Calculated properties

1. trigonal ordered MgS0.5Te0.5 in P3m1, trigonal, -2% uniaxial strain along [0001]: DFT-HSE06 (remark: without LO-TO splitting) highest zone-center phonon frequency 374 cm⁻¹
2. tetragonal Ge3 La1 Mn1 in I4mm, tetragonal: DFT-r2SCAN mean Bader charge (La) 1.53 e, mean Bader charge (Mn) 0.26 e, mean Bader charge (Ge) -0.60 e
3. cubic Mn4 Mo1 Ti1 in F-43m, cubic: DFT-r2SCAN formation energy 0.16 eV per atom
4. monoclinic N1 Nb1 O3 Ti1 in P2_1, monoclinic: DD-RSH-CAM with spin-orbit coupling computed excess of the least direct gap over the band gap by DD-RSH-CAM 0.09 eV
5. monoclinic Ba2 Pb1 S1 Se3 Sn1 in Pm, monoclinic, +2% uniaxial strain along [001]: PET-OMat-S (machine-learned potential) (remark: without LO-TO splitting) highest zone-center phonon frequency 184 cm⁻¹
6. monoclinic C6H7NO2S in Pc, monoclinic: r2SCAN+rVV10 hole mass (along b) 0.98 m_e, hole mass (along a) 6.6 m_e
7. monoclinic Cl6 Cu2 K1 Mn1 in C2/c, monoclinic: r2SCAN+U+rVV10 site moments (Cu) -0.34 μB, site moments (Mn) 4.27 μB
8. tetragonal Na2 Ni1 O4 Pb1 in P4_122, tetragonal, temperature: 300: r2SCAN+U (remark: without scattering by spins) lattice thermal conductivity in its best direction at 300 K by the Boltzmann equation in r2SCAN+U 5.57 W/(m K), mean lattice thermal conductivity with one isotope of each element at 300 K by the Boltzmann equation in r2SCAN+U 4.80 W/(m K), lattice thermal conductivity along a at 300 K by the Boltzmann equation in r2SCAN+U 4.39 W/(m K), lattice thermal conductivity along b at 300 K by the Boltzmann equation in r2SCAN+U 4.39 W/(m K), lattice thermal conductivity along c at 300 K by the Boltzmann equation in r2SCAN+U 5.57 W/(m K)
9. P63/mmc ZrNi3(10-10) on R-3m B(10-11): r2SCAN+rVV10 (remark: this method failed a lab check: work of separation) work of separation 4.81 J/m²
10. triclinic C15H13N3O2S in P-1, triclinic: r2SCAN+rVV10 shifted to the HSE06 gap computed onset above band gap 0.02 eV, onset of direct absorption at 10 per μm 2.52 eV, direct absorption at 589 nm 0.00 per μm, efficiency of an ideal solar cell 0.5 μm thick by direct absorption 14.0 %
11. C15 NbCr2 in Fd-3m, cubic, Cu incorporated on the Nb sublattice (Cu_Nb), 1 in 8: rev-vdW-DF2 (remark: doubtful: it includes the strain energy of another functional's geometry) substitution energy 1.00 eV
12. BeZnSi2As4 in I-4, at 600 K: DFT-r2SCAN median free path (heat carriers) 190 nm, median speed (heat carriers) 3.0 km/s, median lifetime (heat carriers) 62 ps
13. PbS(100) [Fm-3m]/Sb2Se3(100) [Pnma] stack: r2SCAN+rVV10 with HSE06 band edges valence offset (film less substrate) 1.04 eV
14. monoclinic B12 Ca1 H12 in C2/c, monoclinic, p-type carriers: r2SCAN + spin-orbit coupling (remark: The holes are so heavy that they may hop rather than move in bands, which the calculation assumes) Seebeck coefficient at 300 K (doping 1e+18 per cm³) 730 μV/K, Seebeck coefficient at 300 K (doping 1e+19 per cm³) 532 μV/K, Seebeck coefficient at 300 K (doping 1e+20 per cm³) 335 μV/K, Seebeck coefficient at 300 K (doping 1e+21 per cm³) 148 μV/K
15. hexagonal Ba1 Ni2 Si1 in P6_3/mmc, hexagonal: DFT-HSE06 density of states within about 0.4 eV of the Fermi level 0.504 states/eV per atom
16. VRu in Pmma: DFT-r2SCAN states at the Fermi level per eV per atom of its element (V 3d) 0.52, states at the Fermi level per eV per atom of its element (Ru 4d) 0.24
17. tetragonal Al1 Mg1 Pt2 in I4/mmm, tetragonal, (100) surface plane, 4.1 Å film: HSE03+SOC work function 4.17 eV
18. Ag3ReBr2Cl6 in C2/m: r2SCAN+rVV10 formation energy -0.70 eV per atom
19. triclinic CH7B3O in P-1, triclinic: HSE06+D3(BJ) (remark: doubtful: it includes the strain energy of another functional's geometry) formation energy -0.11 eV per atom
20. TiNb2C3 in P-3m1: DFT-r2SCAN shear modulus 211 GPa, Young's modulus 512 GPa
21. YTiGe in P4/nmm: PET-OMAD-S (machine-learned potential) lowest optical phonon at the zone centre (negative if imaginary) 99.83 cm⁻¹
22. orthorhombic Ge1 Sb2 Te4 in Pbam, orthorhombic, two-dimensional crystal, 2 layers: DFT-r2SCAN computed smallest direct gap 0.939 eV
23. amorphous Ta56Hf17Al15Zr12 oxide: r2SCAN with HSE06's shift (remark: a learned potential made the glass) computed Tauc gap 4.844 eV, refractive index at 633 nm 2.048
24. Si49H20N18C13 glass (mass density 1.963 g cm⁻³): r2SCAN with HSE06's shift (remark: a learned potential made the glass; this method failed a lab check: refractive index) refractive index at 633 nm 2.536
25. triclinic Ag1 Co1 F3 in P-1, triclinic: r2SCAN+U electrons per atom (filled shells, Ag 4d) 10, band centre from the valence band top (filled shells, Ag 4d) -1.14 eV, electrons per atom (filled shells, Co 3d) 7.1, band centre from the valence band top (filled shells, Co 3d) -2.41 eV, electrons per atom (filled shells, F 2p) 5.7, band centre from the valence band top (filled shells, F 2p) -4.31 eV
26. Dy(SeO3)Cl in Pnma: DFT-r2SCAN hole Frohlich coupling 7.21, mean longitudinal polar phonon 43 meV
27. NaCl-type TbS: DFT-r2SCAN unscreened plasma energy of free electrons 7.06 eV, lowest plasmon 3.03 eV, width of clear window above plasmon 0.00 eV, plasmonic quality −ε1/ε2 at 633 nm 5.0, sunlight absorbed by an opaque piece 19 %, daylight through a 10 nm film 78 %
28. Ru2AlP in Cmcm, (100) surface, 4.6 Å film: DFT-PBEsol density of states within about 0.2 eV of the Fermi level 0.894 states/eV per atom
29. LaIr2B2N in I4/mmm, +1.6% uniaxial strain along [001]: DFT-PBEsol computed band gap 0.00 eV
30. orthorhombic Co1 In1 Mn2 in Imm2, orthorhombic, (011) surface plane, Mn termination above Mn and Co: DFT-r2SCAN work function 3.80 eV
31. Au2TaAl in P4mm: DFT-r2SCAN (remark: metallic, and in good metals electrons carry most of the heat) bulk over shear modulus 3.18, longitudinal sound speed 3.97 km/s, transverse sound speed 1.87 km/s, mean sound speed 2.10 km/s, Debye temperature 245 K, minimum lattice thermal conductivity 0.66 W/(m K)
32. monoclinic B1 F9 Sn3 in P2_1/c, monoclinic: DFT-HSE06 computed band gap 5.40 eV